A neutral arsenic-site vacancy (V(As)) (8-fold site) in NpAs2 (P4/nmm) (24-atom supercell) was studied in PBEsol, where its mean radial displacement of the defect's first coordination shell (positive outward) equals -0.008 Å and its maximum host-atom displacement equals 0.056 Å.

Within PBEsol, a neutral uranium-site vacancy (V(U)) in URh2Si2 (Fmmm) (30-atom supercell) is found to have a mean radial displacement of the defect's first coordination shell (positive outward) of -0.004 Å and a maximum host-atom displacement of 0.074 Å.

Within r²SCAN, a neutral copper-site vacancy (V(Cu)) (5-fold site) in MgLa2Cu3Zn4 (P-4m2) (30-atom supercell) (remark: doubtful: the cells may differ in a second way, such as a distortion that only some of them made, so their differences needn't come from the stated change) is found to have a mean radial displacement of the defect's first coordination shell (positive outward) of -0.057 Å and a maximum host-atom displacement of 0.343 Å.

Within r²SCAN, a neutral silver-site vacancy (V(Ag)) (site 2 of 2) in LaAu10Ag2 (P-1) (26-atom supercell) is found to have a mean radial displacement of the defect's first coordination shell (positive outward) of -0.108 Å and a maximum host-atom displacement of 0.255 Å.

A neutral titanium-site vacancy (V(Ti)) (site 2 of 4) in Ti8ZnSb2 (P-1) (33-atom supercell) was studied in r²SCAN, where its mean radial displacement of the defect's first coordination shell (positive outward) equals -0.030 Å and its maximum host-atom displacement equals 0.187 Å.